DFT results

Task: estimate the r2SCAN result for TaP3 (Imm2).
Answer: orbital-resolved DOS at E_F for Ta 5d (eV⁻¹ per Ta atom) 0.20 and orbital-resolved DOS at E_F for P 3p (eV⁻¹ per P atom) 0.041

Task: estimate the SG4 result for InCu2Y2 (P4/mbm) (+0.8% uniaxial strain along [110]).
Answer: volume per atom 21 Å^3/atom

Q: What does LAK give for Sr2Cu2SiGe3 (Amm2) (remark: doubtful: it includes the strain energy of another functional's geometry)?
A: The ΔE_f is -0.3 eV per atom.

Task: estimate the r2SCAN result for In12MgSr2 (P4/nbm).
Answer: average Bader charge of Sr 1.39 e, average Bader charge of Mg 1.44 e and average Bader charge of In -0.35 e

Task: estimate the r²SCAN+rVV10 with HSE06 band edges result for the cubic BaSnO3(100)/cubic SrZrO3(100) heterojunction.
Answer: ΔE_v (BaSnO3 relative to SrZrO3) -0.547 eV and ΔE_c (BaSnO3 relative to SrZrO3) -2.81 eV

Q: What does r2SCAN give for In2Ca8Ge (C2/m)?
A: The plasma frequency is 1.88 eV, the RMS Fermi velocity is 3.38 ×10⁵ m/s, the product of resistivity and mean free path is 50.0 ×10⁻¹⁶ Ω m², the ω_p,min is 1.71 eV, the largest intraband plasma frequency is 1.99 eV and the figure of merit ρλ along the optimal transport axis is 44.3 ×10⁻¹⁶ Ω m².

Q: What does r2SCAN give for Au4TiLa2O2 (Pnma)?
A: The volume per atom is 20 Å^3/atom.

Q: What does r²SCAN+U give for UMnO4 (Imma) (at 600 K)?
A: The cutoff frequency for 50% of the phonon heat transport in 100 nm grains is 81 1/cm and the cutoff frequency for 90% of the phonon heat transport in 100 nm grains is 440 1/cm.

Task: estimate the HSE06 result for Al3CuAg2W2 (P4mm).
Answer: volume per atom 15 Å^3/atom

Q: What does r2SCAN give for Pd3Ca2As3 (Immm)?
A: The N(E_F) is 0.32 per eV per atom.

Q: What does r2SCAN give for PtRu2Y3 (P4/mmm)?
A: The CIE 1976 lightness is 75, the a* is 7, the color parameter b* is 5 and the chroma (C*_ab) is 8.

Task: estimate the MACE-MPA-0 (machine-learned potential) result for Cs substituting for Ba in MgCa2Ba (C2/m) (1 in 8).
Answer: ΔE_sub 1.0 eV

Q: What does r2SCAN give for AgGdO2 (P63/mmc)?
A: The avg. Bader vol. (Ag) is 24.8 Å^3, the avg. Bader vol. (Gd) is 14.9 Å^3 and the avg. Bader vol. (O) is 14.6 Å^3.

Q: What does BEEF-vdW, on RPBE's structures give for AlGa2Pt4Ge(001) (Pmn21) (slab: large)?
A: The BEEF-vdW adsorption energy of CO is -0.62 eV.

Q: What does r²SCAN+rVV10 give for cubic Si(110) with a monoclinic In6S7(101) overlayer?
A: The ideal work of separation is 1.39 J m-2, the shortest distance across the interface is 2.19 Å and the interface dipole barrier is -0.0887 eV.

Task: estimate the r2SCAN result for InNb6Ta (Pm-3).
Answer: N(E_F) 0.73 per eV per atom